Computed values

* V$_{3}$Si/In$_{2}$AsP(110) Schottky contact: r2SCAN with HSE06 band edges (remark: this method failed a lab check: a barrier's change between two contacts on one III–V crystal; this method failed a lab check: a barrier's change between two nitrides or other such compounds on Si or Ge) Φ$_{Bn}$ -0.00985 eV, Φ$_{Bp}$ 0.761 eV
* Ruddlesden-Popper Fe$_{2}$Sr$_{3}$O$_{6}$: r2SCAN+U average phonon frequency of the Sr atoms 141 1/cm, average phonon frequency of the Fe atoms 272 1/cm, average phonon frequency of the O atoms 368 1/cm
* Si (silicon), Si$_\text{i}$–B$_\text{Si}$ center: HSE (-/+) thermodynamic transition level above the valence band edge 0.89 eV, (-/+) thermodynamic transition level below the conduction band edge 0.25 eV
* PdRh$_{3}$La$_{2}$P$_{4}$ (P$\bar{4}$m2): r²SCAN cell volume per atom 17.2 Å3/atom
* La3Fe2Si2N3 (I4/mmm): r²SCAN bulk elastic modulus 135 GPa
* Ga$_{3}$Sc$_{10}$Ge$_{3}$ (P$\bar{6}$2m): r²SCAN mean Bader basin volume V$_{Bader}$ of Sc 13.7 Å³, mean Bader basin volume V$_{Bader}$ of Ga 31.6 Å³, mean Bader basin volume V$_{Bader}$ of Ge 32.0 Å³
* Cu2HgSiSeS2Te (Cm), -1.5% uniaxial strain along [100]: HSE lowest q = 0 optical phonon frequency ν$_{opt}$ (minus sign if imaginary) 20.91 1/cm
* OsSr$_{2}$O$_{5}$ (Pnma): HSE largest sphere-integrated Os moment magnitude 0.80 Bohr magnetons, largest sphere-integrated O moment magnitude 0.23 Bohr magnetons